First-principles data

With GGA-PBEsol, we obtain for orthorhombic La3SbAs2 in Immm a conventional cell volume (12 atoms) of 362.1 Å³.